Simulation summary

Zn2SnAs2Se in I-4m2, temperature: 300 | Boltzmann equation in r²SCAN | κl,avg at T = 300 K (r²SCAN): 13.4 W/(m·K) | lowest directional κL at 300 K (r2SCAN, phonon BTE): 9.93 W/(m·K) | lattice thermal conductivity anisotropy ratio κ_max/κ_min at 300 K (BTE, r2SCAN): 1.53 | r2SCAN Boltzmann-equation mean phonon linewidth relative to frequency at 300 K: 1.04 % | ratio of coherence conductivity κc to total lattice thermal conductivity κL at 300 K (BTE with the r2SCAN functional): 0.70 %
PdPt2S3 in #131, temperature: 300 | Boltzmann equation in r²SCAN | κl,avg at T = 300 K (r²SCAN): 41.3 W/(m·K) | lowest directional κL at 300 K (r2SCAN, phonon BTE): 24.72 W/(m·K) | lattice thermal conductivity anisotropy ratio κ_max/κ_min at 300 K (BTE, r2SCAN): 2.01 | r2SCAN Boltzmann-equation mean phonon linewidth relative to frequency at 300 K: 0.30 % | ratio of coherence conductivity κc to total lattice thermal conductivity κL at 300 K (BTE with the r2SCAN functional): 0.00 %